Sr3AsP in Pmmn | DFT (PBEsol) | conventional cell volume 312.2 Å³ | number of atoms in the cell 10
V3NiGe2Si2 in Pmm2 | DFT (PBEsol) | volume of the conventional unit cell (Z = 1) 105.6 Å³
LuAlSi2 in P-3m1 | DFT (r2SCAN) | unit-cell volume (8 atoms) 149.4 Å³ | volume per atom 18.67 Å³
Fe2AlO2(BO3) in Pbam | r²SCAN+U | cell volume V 340.6 Å³ | number of formula units Z 4
HfMo2TiO8 in P2/m | DFT (PBEsol) | unit-cell volume 136.2 Å³ | number of formula units Z 1 | volume per atom 11.35 Å³
Zr2PdAl3 in R-3m | DFT (PBEsol) | unit cell volume (hexagonal axes) 306.4 Å³ | number of formula units Z 3 | volume per atom 17.02 Å³
Mg2PdGa3 in Pmm2 | HSE12+SOC | volume of the unit cell 105.2 Å³ | number of formula units Z 1
HfZr2TiS8 in I-42m | MACE-MPA-0 (machine-learned potential) | volume of the unit cell 495.5 Å³ | number of formula units Z 2
CaMg6Zn6 in Immm | DFT (r2SCAN) | cell volume (26 atoms) 483.6 Å³
TiMoSi in F-43m | DFT (r2SCAN) | unit cell volume (12 atoms) 211.5 Å³
Co2Al2SiGe in Imma | DFT (PBEsol) | unit cell volume (24 atoms) 322.9 Å³
Zr3HfO8 in Pmmm | DFT (PBEsol) | unit cell volume 129.2 Å³ | number of formula units Z 1 | volume per atom 10.77 Å³
YNi3Sn2 in P6/mmm | DFT (r2SCAN) | volume of the unit cell 311.4 Å³ | number of formula units Z 3
YBiIrO5 in P21/c | r²SCAN+rVV10 | unit cell volume 417.9 Å³ | number of atoms in the cell 32
In2GaAl2P5 in I-4m2 | DFT (PBEsol) | conventional cell volume 444.7 Å³ | number of atoms in the cell 20
Co2In2Si3 in R-3m | DFT (r2SCAN) | cell volume V (hexagonal axes) 336.4 Å³ | number of formula units Z 3